| Formula | Space group | Theory | Result |
|---|---|---|---|
| NaAlSi | P4/nmm | r2SCAN | plasma energy 1.6 eV; root mean square Fermi speed 0.38 ×10⁶ m/s; coupling weighted logarithmic mean phonon energy 20 meV; coupling weighted root mean square phonon energy 26 meV; lambda times mean square phonon energy 200 meV²; phonon energy below which half of lambda lies 22 meV |
| BaSc2Sb2O | P4/mmm | PBEsol with spin–orbit coupling | plasma energy 2.2 eV; root mean square Fermi speed 0.45 ×10⁶ m/s; states of both spins at Fermi level 0.22 per eV per atom; electron phonon coupling lambda 0.20; transport electron phonon coupling 0.21; phonon energy below which half of the transport coupling lies 22 meV |
| Ba5Ga5Sn | P-6m2 | PBEsol with spin–orbit coupling | plasma energy (a) 2.6 eV; plasma energy (c) 2.2 eV |
| Mo8P5 | Pm | r2SCAN | plasma energy 2.9 eV; root mean square Fermi speed 0.29 ×10⁶ m/s; states of both spins at Fermi level 0.55 per eV per atom; electron phonon coupling lambda 0.60; transport electron phonon coupling 0.79; phonon energy below which half of the transport coupling lies 17 meV |
| Sr2AgIn3 | Cm | r2SCAN | plasma energy 3.4 eV; root mean square Fermi speed 0.50 ×10⁶ m/s; states of both spins at Fermi level 0.52 per eV per atom; electron phonon coupling lambda 0.43; transport electron phonon coupling 0.45; phonon energy below which half of the transport coupling lies 8.6 meV |
| DyPtSi | Pnma | r2SCAN | plasma energy 4.2 eV; root mean square Fermi speed 0.55 ×10⁶ m/s; states of both spins at Fermi level 0.41 per eV per atom; electron phonon coupling lambda 0.52; transport electron phonon coupling 0.53; phonon energy below which half of the transport coupling lies 12 meV |
| Y5S7 | C2/m | r2SCAN | plasma energy 2.1 eV; root mean square Fermi speed 0.59 ×10⁶ m/s; coupling weighted logarithmic mean phonon energy 19 meV; coupling weighted root mean square phonon energy 23 meV; lambda times mean square phonon energy 140 meV²; phonon energy below which half of lambda lies 19 meV |
| TmAl | Pbcm | r2SCAN | plasma energy 2.5 eV; root mean square Fermi speed 0.29 ×10⁶ m/s; states of both spins at Fermi level 0.63 per eV per atom; electron phonon coupling lambda 0.38; transport electron phonon coupling 0.40; phonon energy below which half of the transport coupling lies 12 meV |
| ScAg2Al | Fm-3m | r2SCAN | plasma energy 4.9 eV; root mean square Fermi speed 0.64 ×10⁶ m/s; coupling weighted logarithmic mean phonon energy 12 meV; coupling weighted root mean square phonon energy 17 meV; lambda times mean square phonon energy 98 meV²; phonon energy below which half of lambda lies 9.4 meV |
| La8GeAs3Se4 | R-3m | r2SCAN | plasma energy (a) 3.7 eV; plasma energy (c) 3.7 eV |
| Lu3SnC | Pm-3m | PBEsol with spin–orbit coupling | plasma energy 3.3 eV; root mean square Fermi speed 0.47 ×10⁶ m/s; states of both spins at Fermi level 0.40 per eV per atom; electron phonon coupling lambda 0.24; transport electron phonon coupling 0.27; phonon energy below which half of the transport coupling lies 13 meV |
| B11 TiAu | P4/nmm | PBEsol with spin–orbit coupling | plasma energy 3.9 eV; root mean square Fermi speed 0.43 ×10⁶ m/s; states of both spins at Fermi level 0.52 per eV per atom; electron phonon coupling lambda 0.24; transport electron phonon coupling 0.24; phonon energy below which half of the transport coupling lies 14 meV |
| Y6In3O2 | I4/mmm | r2SCAN | plasma energy 1.9 eV; root mean square Fermi speed 0.29 ×10⁶ m/s; coupling weighted logarithmic mean phonon energy 12 meV; coupling weighted root mean square phonon energy 18 meV; lambda times mean square phonon energy 73 meV²; phonon energy below which half of lambda lies 12 meV |
| ordered TiGe0.5Si0.5 | P21/m | r2SCAN | plasma energy 2.2 eV; root mean square Fermi speed 0.36 ×10⁶ m/s; coupling weighted logarithmic mean phonon energy 26 meV; coupling weighted root mean square phonon energy 30 meV; lambda times mean square phonon energy 110 meV²; phonon energy below which half of lambda lies 28 meV |
| Ca2Rh5B4 | Fmmm | r2SCAN | plasma energy 3.5 eV; root mean square Fermi speed 0.40 ×10⁶ m/s; coupling weighted logarithmic mean phonon energy 27 meV; coupling weighted root mean square phonon energy 38 meV; lambda times mean square phonon energy 1000 meV²; phonon energy below which half of lambda lies 26 meV |
| TbPtIn | P-62m | r2SCAN | plasma energy 3.8 eV; root mean square Fermi speed 0.37 ×10⁶ m/s; states of both spins at Fermi level 0.92 per eV per atom; electron phonon coupling lambda 0.73; transport electron phonon coupling 0.68; phonon energy below which half of the transport coupling lies 11 meV |
| CaCuIn2 | Cmcm | r2SCAN | plasma energy 4.5 eV; root mean square Fermi speed 0.78 ×10⁶ m/s; coupling weighted logarithmic mean phonon energy 11 meV; coupling weighted root mean square phonon energy 14 meV; lambda times mean square phonon energy 49 meV²; phonon energy below which half of lambda lies 11 meV |
| B2 W0.5Mo0.5 | - | PBEsol with spin–orbit coupling | plasma energy 7.2 eV; root mean square Fermi speed 0.77 ×10⁶ m/s; states of both spins at Fermi level 0.53 per eV per atom; electron phonon coupling lambda 0.34; transport electron phonon coupling 0.31; phonon energy below which half of the transport coupling lies 23 meV |
| BaIrGe3 | I4mm | PBEsol with spin–orbit coupling | plasma energy 3.8 eV; root mean square Fermi speed 0.57 ×10⁶ m/s; coupling weighted logarithmic mean phonon energy 14 meV; coupling weighted root mean square phonon energy 16 meV; lambda times mean square phonon energy 94 meV²; phonon energy below which half of lambda lies 14 meV |
| dihafnium selenide (Hf2Se) | P63/mmc | PBEsol with spin–orbit coupling | plasma energy 2.3 eV; root mean square Fermi speed 0.33 ×10⁶ m/s; coupling weighted logarithmic mean phonon energy 12 meV; coupling weighted root mean square phonon energy 14 meV; lambda times mean square phonon energy 48 meV²; phonon energy below which half of lambda lies 12 meV |
| Y2IrAl4Ge2 | I4/mmm | r2SCAN | plasma energy (a) 3.7 eV; plasma energy (c) 1.8 eV |
| CaZn | Cmcm | r2SCAN | plasma energy 5.1 eV; root mean square Fermi speed 0.59 ×10⁶ m/s; states of both spins at Fermi level 0.77 per eV per atom; electron phonon coupling lambda 0.41; transport electron phonon coupling 0.41; phonon energy below which half of the transport coupling lies 12 meV |
| Ti3N | P6322 | r2SCAN | plasma energy 1.9 eV; root mean square Fermi speed 0.24 ×10⁶ m/s; states of both spins at Fermi level 0.32 per eV per atom; electron phonon coupling lambda 0.24; transport electron phonon coupling 0.28; phonon energy below which half of the transport coupling lies 22 meV |
| ScNi2In | Fm-3m | r2SCAN | plasma energy 5.4 eV; root mean square Fermi speed 0.53 ×10⁶ m/s; states of both spins at Fermi level 0.58 per eV per atom; electron phonon coupling lambda 0.33; transport electron phonon coupling 0.37; phonon energy below which half of the transport coupling lies 13 meV |
| Cu3Au-type ZrIr3 | - | PBEsol with spin–orbit coupling | plasma energy 5.7 eV; root mean square Fermi speed 0.50 ×10⁶ m/s; states of both spins at Fermi level 0.76 per eV per atom; electron phonon coupling lambda 0.37; transport electron phonon coupling 0.36; phonon energy below which half of the transport coupling lies 17 meV |
| Hf3Rh2In3 | P-62m | PBEsol with spin–orbit coupling | plasma energy (a) 2.5 eV; plasma energy (c) 5.0 eV |
| YPd2Sn | Fm-3m | PBEsol with spin–orbit coupling | plasma energy 4.3 eV; root mean square Fermi speed 0.53 ×10⁶ m/s; coupling weighted logarithmic mean phonon energy 4.4 meV; coupling weighted root mean square phonon energy 6.5 meV; lambda times mean square phonon energy 60 meV²; phonon energy below which half of lambda lies 3.9 meV |
| Hf2ZrN | Cmmm | PBEsol with spin–orbit coupling | plasma energy 3.6 eV; root mean square Fermi speed 0.47 ×10⁶ m/s; states of both spins at Fermi level 0.38 per eV per atom; electron phonon coupling lambda 0.25; transport electron phonon coupling 0.29; phonon energy below which half of the transport coupling lies 20 meV |
| Sr3In5 | Cmcm | r2SCAN | plasma energy 2.6 eV; root mean square Fermi speed 0.52 ×10⁶ m/s; states of both spins at Fermi level 0.29 per eV per atom; electron phonon coupling lambda 0.23; transport electron phonon coupling 0.24; phonon energy below which half of the transport coupling lies 11 meV |
| Y2PSe | R-3m | r2SCAN | plasma energy (a) 4.9 eV; plasma energy (c) 3.8 eV |
| CrB-type tantalum monoboride | - | r2SCAN | plasma energy 5.1 eV; root mean square Fermi speed 0.75 ×10⁶ m/s; states of both spins at Fermi level 0.20 per eV per atom; electron phonon coupling lambda 0.25; transport electron phonon coupling 0.25; phonon energy below which half of the transport coupling lies 23 meV |
| BaIr2P2 | I4/mmm | PBEsol with spin–orbit coupling | plasma energy 4.1 eV; root mean square Fermi speed 0.48 ×10⁶ m/s; coupling weighted logarithmic mean phonon energy 15 meV; coupling weighted root mean square phonon energy 23 meV; lambda times mean square phonon energy 300 meV²; phonon energy below which half of lambda lies 13 meV |